Computed values

[r2SCAN] Ni4VGe (C2/m): stiffness coefficient c11 = 363 GPa, stiffness coefficient c12 = 170 GPa, stiffness coefficient c13 = 125 GPa, stiffness coefficient c22 = 323 GPa, stiffness coefficient c23 = 158 GPa, stiffness coefficient c33 = 381 GPa
[r2SCAN+U] NiZn2SbO6 (P21/m): n(Sb 5p) per atom summed over filled states = 1.1, occupied Sb 5p band centre relative to the VBM = -5.32 eV, n(O 2p) per atom summed over filled states = 5.1, occupied O 2p band centre relative to the VBM = -3.00 eV
[r2SCAN + SOC] WMgF6 (R-3): spin-only magnetisation = 0.22 T
[r2SCAN+rVV10] Ag2CeBaCl8 (P-1): ΔH_f = -1.9 eV per atom